| formula | space group | system | functional | cubic forces at classical thermal displacements percent of harmonic | four phonon percent of heat carrying phonons scattering | tunnelling percent of conductivity |
|---|---|---|---|---|---|---|
| Ba2FeSbS5 | Pnma | at 300 K | r²SCAN+rVV10 | 20 | 4 | 9 |
| A15 V3Au | Pm-3n | at 600 K | r2SCAN meta-GGA | 19 | 7 | 3 |
| Cu2CdSnSe2S2 | Fmm2 | at 300 K | r2SCAN meta-GGA | 23 | 19 | 2 |
| Ba2FeGe2O7 | P-421m | temp. 300 K | r²SCAN+U | 17 | 18 | 27 |